Simulation summary

At the DFT (PBEsol) level, Cu2CdSnSe3Te [Ama2] shows a cell volume V (32 atoms) of 811.0 Å³.

According to r2SCAN+rVV10, Li2TlZn4AlS8 [P-42m] has a volume of the unit cell of 323.7 Å³, a number of formula units Z of 1 and a volume per atom of 20.23 Å³.

According to DFT (PBEsol), Nb3CN2 [P-6m2] has a unit-cell volume (6 atoms) of 64.97 Å³.

At the DFT (PBE) level, BaSrTi2O6 [R3m] shows a unit-cell volume (hexagonal axes) of 385.3 Å³ and a number of atoms in the cell of 30.

At the r2SCAN+U level, CeWO4Br [Pc] shows a cell volume V of 462.3 Å³, a number of formula units Z of 4 and a volume per atom of 16.51 Å³.

At the DFT (PBE) level, hexagonal GaP shows a unit cell volume of 83.45 Å³ and a number of formula units Z of 2.

At the GFN1-xTB (tight binding) level, ZrGeSi4N8 [Pm] shows a unit cell volume (14 atoms) of 167.5 Å³.

According to DFT (PBEsol), chalcopyrite CuGaTe2 has a volume of the unit cell of 428.9 Å³, a number of atoms in the cell of 16 and a volume per atom of 26.80 Å³.

According to DFT (r2SCAN), Y3Sc2InN6 [Pmm2] has a unit cell volume (12 atoms) of 159.5 Å³ and a volume per atom of 13.29 Å³.

According to r2SCAN+U+rVV10, VBrCl2 [P-1] has a unit cell volume of 203.9 Å³, a number of atoms in the cell of 8 and a volume per atom of 25.49 Å³.

At the DFT (PBEsol) level, CoPdGe [P4/nmm] shows a unit cell volume of 79.32 Å³ and a number of atoms in the cell of 6.

According to DFT (r2SCAN), Y15GaGe16O56 [Cm] has a volume of the unit cell (176 atoms) of 1938 Å³ and a volume per atom of 11.01 Å³.

According to LC-ωPBE, In6NP4As [P3m1] has a cell volume V (12 atoms) of 277.4 Å³ and a volume per atom of 23.12 Å³.

According to SevenNet-l3i5 (machine-learned potential), ordered Si0.5Sn0.5 [P6_3mc] has a unit cell volume (4 atoms) of 112.9 Å³.

According to r2SCAN+rVV10, Ca2Sb [I4/mmm] has a cell volume V (Z = 4) of 374.2 Å³.

According to TM, Zr8AlIn [P4/m] has a conventional cell volume of 218.7 Å³ and a number of formula units Z of 1.

At the DFT (PBE) level, InGa3Al2Sb6 [Cm] shows a unit cell volume of 747.5 Å³, a number of atoms in the cell of 24 and a volume per atom of 31.15 Å³.

At the DFT (PBEsol) level, TiPtAl2 [Pmc2_1] shows a cell volume V of 120.7 Å³ and a number of formula units Z of 2.

According to rVV10, SeO2 [Aea2] has a conventional cell volume of 190.6 Å³, a number of atoms in the cell of 12 and a volume per atom of 15.88 Å³.

According to DFT (PBEsol), BaCaAg10 [P6/mmm] has a unit-cell volume of 250.8 Å³, a number of formula units Z of 1 and a volume per atom of 20.90 Å³.

At the DFT (r2SCAN) level, Na2CuF4 [P21/c] shows a cell volume V (Z = 2) of 166.6 Å³.

At the r2SCAN+rVV10 level, Rb2La2TiS6 [C2/m] shows a conventional cell volume of 649.4 Å³, a number of formula units Z of 2 and a volume per atom of 29.52 Å³.

At the PBE+D3(BJ) level, In4AsSb3 [P-43m] shows a unit cell volume of 267.0 Å³ and a number of formula units Z of 1.

At the DFT (PBE) level, ZnAl6SiN8 [Pm] shows a volume of the conventional unit cell of 170.3 Å³ and a number of atoms in the cell of 16.

At the r2SCAN+rVV10 level, Nb3TeIBr3Cl3 [P3m1] shows a unit-cell volume (11 atoms) of 297.2 Å³.

At the DFT (r2SCAN) level, Cs3GaO3 [C2/m] shows a unit cell volume (Z = 4) of 653.8 Å³.

At the DFT (PBE) level, InGa3Sb3As [P3m1] shows a unit cell volume of 240.2 Å³, a number of atoms in the cell of 8 and a volume per atom of 30.03 Å³.

At the HSE06+D3 level, LiOH [P4/nmm] shows a unit-cell volume (Z = 2) of 49.02 Å³.

According to DFT (LDA), Sc2HfPd [P4/mmm] has a unit cell volume (4 atoms) of 76.00 Å³.

According to hybrid DFT (HSE06), A-type Pu2O3 (remark: doubtful: it relaxed to a cell whose proportions differ from the given one's by over 8%) has a unit cell volume (5 atoms) of 71.81 Å³ and a volume per atom of 14.36 Å³.

At the DFT (PBEsol) level, CuScW2O8 [C2/c] shows a cell volume of 541.3 Å³ and a number of formula units Z of 4.

According to MACE-MPA-0 (machine-learned potential), PdRhAg [P2/m] has a unit cell volume of 94.70 Å³, a number of atoms in the cell of 6 and a volume per atom of 15.78 Å³.